r²SCAN+SOC run on InZnAsSe (R3m), valence-band holes (remark: The undoped crystal's own electrons and holes change the coefficient by 10 μV/K or more up to 10¹⁹ per cm³ at 900 K, and the second set's often at heavier doping and lower temperature too. Those values hang on the gap, and on giving electrons and holes the same relaxation time. r2SCAN usually makes a gap too narrow. HSE06 gives these bands a gap of 0.90 eV) finished: thermoelectric power (TEP) at 600 K with doping of 1e+18 per cubic centimetre = 499 μV K⁻¹, thermoelectric power (TEP) at 600 K with doping of 1e+19 per cubic centimetre = 316 μV K⁻¹, thermoelectric power (TEP) at 600 K with doping of 1e+20 per cubic centimetre = 167 μV K⁻¹, thermoelectric power (TEP) at 600 K with doping of 1e+21 per cubic centimetre = 66 μV K⁻¹
DFT (PBEsol) run on Ni2FeS4 (C2/m), in the FeV2S4 lattice finished: total magnetic moment per atom = 0.1 Bohr magnetons per atom
r2SCAN meta-GGA run on ZnPt5Mg2Si2 (P4/mbm) finished: Zn quadrupolar coupling constant CQ (absolute value) = 6.43 MHz, frequency of the uppermost Zn NQR line = 1.93 MHz, zz component of the Si electric-field-gradient tensor in its principal axis system = -2.11 ×10²¹ V/m²
r2SCAN meta-GGA run on MgSc3O (Pm-3m) finished: 1D u_rms(Sc) at 298 K = 0.078 Å, 1D u_rms(Mg) at 298 K = 0.082 Å, 1D u_rms(O) at 298 K = 0.078 Å
r2SCAN meta-GGA run on silicon carbide (R-3m) finished: electronic dielectric permittivity εel (r2SCAN meta-GGA) = 6.79 [experiment: SiC (phase not stated): electronic permittivity = 6.7 (table mostly at 300 K)]
r2SCAN meta-GGA run on vanadium disilicide(0 1 0) surface (F222) finished: surface energy σ = 2.2 J/m2
r2SCAN meta-GGA run on LaCN2Cl (P2_1/m) finished: √⟨u_a²⟩ of N at 298 K = 0.076 Å, √⟨u_b²⟩ of N at 298 K = 0.099 Å, rms vibrational amplitude of nitrogen in the c direction at 298 K = 0.105 Å, √⟨u_a²⟩ of Cl at 298 K = 0.101 Å, √⟨u_b²⟩ of Cl at 298 K = 0.103 Å, rms vibrational amplitude of chlorine in the c direction at 298 K = 0.098 Å
r2SCAN meta-GGA run on magnesium dititanate (Cmc2_1) finished: G = 76.2 GPa, Young's modulus of elasticity = 200 GPa, ν = 0.31, crystallographic density Dx = 3.66 g/cc, B = 174 GPa, universal anisotropic index = 0.51 [experiment: MgTi2O5 (Cmcm): Young's modulus = 250 GPa (298 K), density = 3.58 g/cm³; MgTi2O5 (karrooite, pseudobrookite type, Cmcm): bulk modulus = 165 GPa (ordered cations, isothermal, K' fixed at 4, high-pressure X-ray diffraction)]
r2SCAN meta-GGA run on La3Mg2In3 (Immm) finished: cell volume per atom = 28 Å³ per atom
r2SCAN meta-GGA run on Y3Sr4F17 (P1) finished: E_above_hull = 0.0 meV atom⁻¹, atomisation energy per atom = 5.82 eV atom⁻¹, crystallographic density Dx = 4.82 g/cc
r²SCAN+rVV10 run on Bi3La5 (P6_3/mcm) finished: Bi 6p electron count per atom (filled states) = 3.5, normalized first moment of the occupied Bi 6p projected density of states about EF = -2.52 eV
r²SCAN with HSE06 band edges run on lithium hafnate (C2/c), Mn atom occupying a Hf lattice site (Mn_Hf) (remark: further charges may be stable) finished: 300 K emission peak width (FWHM) for capture of a VBM hole by the -1 charge state = 0.75 eV